Simulation summary

orthorhombic ordered Ga0.5Al0.5N (space group Pmc21, orthorhombic), -3% biaxial strain in the (001) plane | r2SCAN | distance from N to its farthest first-shell neighbor 1.951 Å | ε⊥ (normal to the (001) plane) 1.469 %